Calculated properties

LDA run on MnBr2 [P4/nbm] finished: total spin moment = 0.00 μB per formula unit
r²SCAN run on LaHfNbO5 [P21] finished: total spin moment = 0.00 μB per formula unit
r²SCAN run on BiAgO2 [R-3m] finished: total spin moment = 0.00 μB per formula unit
r²SCAN run on Cu2Sr3O4 [Cmcm] finished: total spin moment = 0.00 μB per formula unit
r²SCAN run on ZrZnN [Pmma] finished: total spin moment = 0.00 μB per formula unit
PBEsol run on Ni2PtCoW2 [P4mm] (remark: another spin order may be lower) finished: total spin moment = 1.15 μB per formula unit
r2SCAN+rVV10 run on BiSnLi2 [Fm-3m] finished: total spin moment = 0.00 μB per formula unit
r2SCAN+rVV10 run on LiPt2AlO6 [C2/m] finished: total spin moment = 0.00 μB per formula unit